DFT results

r²SCAN run on ScZnGe (Pnma) finished: intraband plasma frequency = 3.12 eV, r.m.s. Fermi speed = 3.21 ×10⁵ m/s, resistivity–mean free path product (ρλ) = 17.8 ×10⁻¹⁶ Ω m², ħω_p,min = 2.89 eV, maximum Drude plasma frequency = 3.36 eV, best-axis ρλ = 15.5 ×10⁻¹⁶ Ω m²
r²SCAN run on tetragonal LaMgB12 (P4/mmm) finished: intraband plasma frequency = 3.56 eV, r.m.s. Fermi speed = 7.72 ×10⁵ m/s, resistivity–mean free path product (ρλ) = 30.6 ×10⁻¹⁶ Ω m², ħω_p,min = 3.20 eV, maximum Drude plasma frequency = 3.72 eV, best-axis ρλ = 27.6 ×10⁻¹⁶ Ω m²
r²SCAN run on cubic ScNi2In (Fm-3m) finished: intraband plasma frequency = 5.42 eV, r.m.s. Fermi speed = 5.39 ×10⁵ m/s, resistivity–mean free path product (ρλ) = 9.15 ×10⁻¹⁶ Ω m²
r²SCAN run on orthorhombic Zr3Se (Pnma) finished: intraband plasma frequency = 2.37 eV, r.m.s. Fermi speed = 2.71 ×10⁵ m/s, resistivity–mean free path product (ρλ) = 25.1 ×10⁻¹⁶ Ω m², ħω_p,min = 2.27 eV, maximum Drude plasma frequency = 2.54 eV, best-axis ρλ = 21.4 ×10⁻¹⁶ Ω m²
r²SCAN run on cubic Cr4RuPd (F-43m) finished: intraband plasma frequency = 3.46 eV, r.m.s. Fermi speed = 3.14 ×10⁵ m/s, resistivity–mean free path product (ρλ) = 17.1 ×10⁻¹⁶ Ω m²
r²SCAN run on TiCrRh6 (P4/mmm) finished: intraband plasma frequency = 4.53 eV, r.m.s. Fermi speed = 3.61 ×10⁵ m/s, resistivity–mean free path product (ρλ) = 9.71 ×10⁻¹⁶ Ω m², ħω_p,min = 3.97 eV, maximum Drude plasma frequency = 4.79 eV, best-axis ρλ = 8.93 ×10⁻¹⁶ Ω m²
r²SCAN run on cubic LiPtCd2 (Fm-3m) finished: intraband plasma frequency = 7.74 eV, r.m.s. Fermi speed = 11.3 ×10⁵ m/s, resistivity–mean free path product (ρλ) = 9.59 ×10⁻¹⁶ Ω m²
r²SCAN run on monoclinic Mg2Rh4Ga3 (C2/m) finished: intraband plasma frequency = 4.61 eV, r.m.s. Fermi speed = 6.47 ×10⁵ m/s, resistivity–mean free path product (ρλ) = 15.8 ×10⁻¹⁶ Ω m², ħω_p,min = 2.53 eV, maximum Drude plasma frequency = 5.63 eV, best-axis ρλ = 11.2 ×10⁻¹⁶ Ω m²